* Co2CrVO8 in Cm, element: Li: r2SCAN+U average binding energy of interstitial Li 4.10 eV atom⁻¹, V_avg for Li intercalation 4.10 V, ΔV/V_0 on Li insertion 8.6 %, number of Li atoms inserted per formula unit 1, energy above competing phases after full Li insertion 23 meV per atom